According to r2SCAN, Pb$_2$SnSTe$_2$ (space group #164) has a calculated E$_{gap}$ of 0.49 eV.

At the r2SCAN level, YFe$_4$B (space group #191) shows an Y 4d orbital occupancy per atom of 2.3, a DOS-weighted average of E − E$_F$ over occupied Y 4d states of -2.54 eV, a Fe 3d orbital occupancy per atom of 6.7, a DOS-weighted average of E − E$_F$ over occupied Fe 3d states of -2.56 eV, a B 2p orbital occupancy per atom of 2.8 and a DOS-weighted average of E − E$_F$ over occupied B 2p states of -3.84 eV.

At the the Boltzmann equation for a metal (on r2SCAN's electron-phonon coupling, with PBEsol's spin-orbit correction) level, NaZr$_3$Te$_6$ (space group #164) shows an electron λ$_{mfp}$ (300 K, r2SCAN, any SOC correction applied) of 2.6 nm, a phonon-limited electrical resistivity at 300 K of 169.16 uOhm cm, a r2SCAN square-wire resistivity ρ (w = 8 nm, T = 300 K, any SOC correction included) of 136.3 uOhm cm, a r2SCAN Drude scattering time τ of electrons at 300 K, including any SOC correction of 5.4 fs, a ratio of worst-direction to best-direction resistivity in r2SCAN, after any SOC correction of 31.49 and a lowest principal value of ρ$_e$-ph at 300 K from r2SCAN with any correction for spin-orbit interaction of 114.56 uOhm cm.

At the r2SCAN level, RaNiIO$_6$ (space group #149) shows a Ni magnetic moment of 0.87 μB.

At the r2SCAN+rVV10 with HSE06 band edges level, a nitrogen dopant on a tellurium site in YCuTe$_2$ (space group #156) (growth environment in which the defect forms most readily, lattice site 1b (1/3, 2/3, 0.75)) shows a defect formation enthalpy with the Fermi energy at midgap of 1.13 eV.

According to MACE-MPA-0 (machine-learned potential), Co$_2$NiCu$_3$Sn$_6$ (space group #148) has a bulk modulus B of 91 GPa.

According to PBEsol, KSrBiBr$_6$ (space group #149) has a lowest zone-centre optic mode frequency (negative when imaginary) of 12.46 1/cm, an orientationally averaged electronic relative permittivity ε$_r$,∞ of 3.356, an orientationally averaged refractive index in the long-wavelength limit of 1.832 and a signed birefringence (n$_ε$ − n$_ω$) of -0.087.

At the r2SCAN level, MgZn$_2$Se$_3$ (space group #9) shows a static relative permittivity of 8.5.

At the r2SCAN level, NaZn$_2$AlSe$_4$ (space group #1) shows a hole eff. mass (directional harmonic avg.) of 0.655 m0.

At the r2SCAN+rVV10 level, C$_{14}$H$_{14}$MnN$_4$O$_4$ (space group #45) shows a V$_{zz}$(Mn) of -4.48 ×10²¹ V/m², a Mn quadrupolar asymmetry parameter η$_Q$ of 0.82, a Mn quadrupolar coupling magnitude of 35.8 MHz and a max. NQR freq. (Mn) of 9.74 MHz.

According to PBEsol, Sr$_2$ZnPBi (space group #36) has a formation energy from the elements of -0.81 eV atom⁻¹.

At the HSE06 level, Yb9Sn3O2 (space group P-3m1) shows a calculated E$_{gap}$ of 0.00 eV.

According to r2SCAN+rVV10, LiTl$_2$LuBr$_6$ (space group #14) has an E above hull of 0.0 meV/atom, a cohesive energy per atom of 3.55 eV atom⁻¹, a theoretical density of 5.95 g/cm3 and a formation energy with SOC of -1.532 eV atom⁻¹.

At the HSE06 level, hydrogen in an interstitial position in alpha-B$_6$O shows a trap level E$_t$ − E$_v$ (0/+) of 2.70 eV and a trap depth E$_c$ − E$_t$ (0/+) of 0.11 eV.

At the r2SCAN+rVV10 level, Au4InBi2Sb (space group I4/mmm) shows an Au 5d orbital occupancy per atom of 9.6, a DOS-weighted average of E − E$_F$ over occupied Au 5d states of -4.72 eV, an In 5s orbital occupancy per atom of 1.6, a DOS-weighted average of E − E$_F$ over occupied In 5s states of -5.04 eV, an In 5p orbital occupancy per atom of 1.9 and a DOS-weighted average of E − E$_F$ over occupied In 5p states of -3.64 eV.

At the r2SCAN+U level, CrPaSb$_2$O$_8$ (space group #65) shows a Fermi-level DOS including spin-orbit effects of 0.09 per eV per atom.